First-principles data

[r2SCAN] Ca3Mg7Zn4 (C2/m): convex hull distance ΔE_hull = 21 meV per atom, cohesion energy = 1.87 eV per atom, total DOS at the Fermi energy = 0.58 per eV per atom, unrenormalized Sommerfeld coefficient γ0 = 19.2 mJ/(mol K²), ρ = 2.81 g/cc
[r2SCAN] HfRh2Zr (Cmcm): convex hull distance ΔE_hull = 0.0 meV per atom, cohesion energy = 6.66 eV per atom, total DOS at the Fermi energy = 0.37 per eV per atom, unrenormalized Sommerfeld coefficient γ0 = 3.48 mJ/(mol K²), ρ = 11.08 g/cc, E_form (SOC) = -0.933 eV per atom
[r2SCAN] ZnF3 (Pm-3m): convex hull distance ΔE_hull = 117 meV per atom, cohesion energy = 2.87 eV per atom, total DOS at the Fermi energy = 0.37 per eV per atom, unrenormalized Sommerfeld coefficient γ0 = 3.52 mJ/(mol K²), ρ = 3.72 g/cc
[r2SCAN] B2MoW (I41md): convex hull distance ΔE_hull = 0.0 meV per atom, cohesion energy = 6.95 eV per atom, total DOS at the Fermi energy = 0.30 per eV per atom, unrenormalized Sommerfeld coefficient γ0 = 2.84 mJ/(mol K²), ρ = 12.13 g/cc, E_form (SOC) = -0.445 eV per atom
[r2SCAN] B4Ga3O12Sr (R32): convex hull distance ΔE_hull = 84 meV per atom, cohesion energy = 5.85 eV per atom, total DOS at the Fermi energy = 0.16 per eV per atom, unrenormalized Sommerfeld coefficient γ0 = 7.6 mJ/(mol K²), ρ = 4.43 g/cc
[r2SCAN] ScCoC2 (P4/nmm): convex hull distance ΔE_hull = 9 meV per atom, cohesion energy = 6.34 eV per atom, total DOS at the Fermi energy = 0.11 per eV per atom, unrenormalized Sommerfeld coefficient γ0 = 1.08 mJ/(mol K²), ρ = 5.31 g/cc
[r2SCAN] Al8Fe2La (Pbam): convex hull distance ΔE_hull = 0.0 meV per atom, cohesion energy = 4.17 eV per atom, total DOS at the Fermi energy = 0.25 per eV per atom, unrenormalized Sommerfeld coefficient γ0 = 6.6 mJ/(mol K²), ρ = 4.24 g/cc
[r2SCAN] Sr3Pd2Al (P21/c): convex hull distance ΔE_hull = 70 meV per atom, cohesion energy = 3.37 eV per atom, total DOS at the Fermi energy = 0.61 per eV per atom, unrenormalized Sommerfeld coefficient γ0 = 8.64 mJ/(mol K²), ρ = 4.84 g/cc
[r2SCAN] Au3In5La2 (Cmc21): convex hull distance ΔE_hull = 0.0 meV per atom, cohesion energy = 3.69 eV per atom, total DOS at the Fermi energy = 0.42 per eV per atom, unrenormalized Sommerfeld coefficient γ0 = 9.9 mJ/(mol K²), ρ = 9.98 g/cc, E_form (SOC) = -0.695 eV per atom
[r2SCAN+rVV10] Br12La7Sb (R-3): convex hull distance ΔE_hull = 70 meV per atom, cohesion energy = 4.47 eV per atom, total DOS at the Fermi energy = 0.37 per eV per atom, unrenormalized Sommerfeld coefficient γ0 = 17.4 mJ/(mol K²), ρ = 4.84 g/cc, E_form (SOC) = -1.959 eV per atom
[r2SCAN] C2Ga2Nb3Ta (P3m1): convex hull distance ΔE_hull = 6 meV per atom, cohesion energy = 6.62 eV per atom, total DOS at the Fermi energy = 0.41 per eV per atom, unrenormalized Sommerfeld coefficient γ0 = 7.84 mJ/(mol K²), ρ = 8.99 g/cc, E_form (SOC) = -0.600 eV per atom
[r2SCAN] AuHf3Pt12 (P4/mmm): convex hull distance ΔE_hull = 6 meV per atom, cohesion energy = 6.54 eV per atom, total DOS at the Fermi energy = 0.52 per eV per atom, unrenormalized Sommerfeld coefficient γ0 = 19.5 mJ/(mol K²), ρ = 19.9 g/cc, E_form (SOC) = -0.849 eV per atom